Compound; Space group; Case; Method; Result
orthorhombic ZnFeSnO4; No. 74; (011) surface, outermost layer a half layer of Sn, subsurface Zn; r²SCAN; outward displacement of the outermost Sn atoms relative to the slab centre 0.18 angstrom
hexagonal Zr2Al3C4; No. 194; (0001) surface; r²SCAN; r2SCAN energy change on adsorption of N2 without dissociation -0.09 eV
cubic MgPd2Pt; No. 225; -; r²SCAN; "mean Bader basin volume V_Bader of Mg 5.4 Å^3; mean Bader basin volume V_Bader of Pd 18.4 Å^3; mean Bader basin volume V_Bader of Pt 19.5 Å^3"
trigonal Ra3HgGe2O8; No. 164; -; r²SCAN; "principal EFG component Vzz at the Ge site -6.63 ×10²¹ V/m²; asymmetry parameter of the electric field gradient at Ge 0.00; modulus of the germanium nuclear quadrupole coupling e²Qq/h 31.4 MHz; maximum germanium nuclear quadrupole resonance (NQR) frequency 5.23 MHz"